First-principles data

compound; symmetry; method; result
cubic CsK2As; Fm-3m, #225; hybrid DFT (HSE06); "complexity factor of the holes in HSE06 11.6; hole mass in HSE06, in the lightest direction 1.08 mₑ; hole mass in HSE06, in the heaviest direction 1.08 mₑ; least vertical distance from the holes' band to the next, near its edge, in HSE06 0.00 eV; assured density-of-states mass of the holes in HSE06 5.57 mₑ"
CuIn3P2Te2; P-4m2; hybrid DFT (HSE06); "complexity factor of the holes in HSE06 0.8; hole mass in HSE06, in the lightest direction 0.27 mₑ; hole mass in HSE06, in the heaviest direction 0.79 mₑ; least vertical distance from the holes' band to the next, near its edge, in HSE06 0.16 eV; assured complexity factor of the holes in HSE06 0.8; assured density-of-states mass of the holes in HSE06 0.30 mₑ"